CaAu5In (#119) was studied in r²SCAN, where its cell volume equals 281.0 Å³, its number of atoms in the cell equals 14 and its volume per atom equals 20.07 Å³.
Within PET-OMAD-S (machine-learned potential), La5Si4 (#12) is found to have a cell volume of 460.8 Å³ and a number of formula units Z of 2.